DFT results

| Formula | Space group | System | Functional | Remark | Result |
|---|---|---|---|---|---|
| orthorhombic KNaTe | Pnma, no. 62 | V_Te, under the most favorable growth conditions for the defect | r2SCAN+rVV10 with HSE06 band edges | further charges may be stable | formation energy with Fermi level in mid gap 0.11 eV |
| Sr5Ag2Au | I4/mcm | - | r²SCAN | - | resistivity times mean free path along worst axis 36.1 ×10⁻¹⁶ Ω m² |
| cubic cobalt digermanide (CoGe2) | Fm-3m, no. 225 | - | r²SCAN | - | colour CIELAB (L*) 76; colour CIELAB (a*) -9; colour CIELAB (b*) 1; colour CIELAB (C*) 9 |
| trigonal LiScTeSe | P3m1, no. 156 | - | r2SCAN+rVV10 | - | band centre from the valence band top (filled shells, Se 4p) -2.61 eV |
| α-Ta(111) on trigonal CaMg2N2(0001) | - | - | r2SCAN+rVV10 | this method failed a lab check: work of separation | work of separation 2.45 J/m² |
| RbTl3Br4 | Cmmm | - | r2SCAN+rVV10 | - | theoretical band gap 2.67 eV |
| K2PdI2Br2 | Pmm2 | - | r2SCAN+rVV10 | - | electrons per atom (filled shells, Br 4p) 5.5; band centre from the valence band top (filled shells, Br 4p) -2.30 eV |
| monoclinic MoWRu2Ni4Si10 | C2, no. 5 | - | optB88-vdW | - | density of states within about 0.4 eV of the Fermi level 0.383 states/eV per atom |
| GeSeS | P21/c | - | r2SCAN+rVV10 | without LO-TO splitting | highest zone-center phonon frequency 400 cm⁻¹ |
| monoclinic BaNi2S4 | P21/m, no. 11 | evaluated at temperature T = 300 K | r²SCAN | - | lattice thermal conductivity (a) 5.2 W/(m K); lattice thermal conductivity (b) 6.5 W/(m K); lattice thermal conductivity (c) 3.3 W/(m K) |
| trigonal Co2PbGe2 | P-3m1, no. 164 | - | HISS | - | density of states within about 0.2 eV of the Fermi level 0.374 states/eV per atom |
| cubic ZrRu(100) on cubic YZn(100) | - | - | r2SCAN+rVV10 | - | work of separation 4.20 J/m²; shortest distance across 2.47 Å; contact potential -0.22 eV |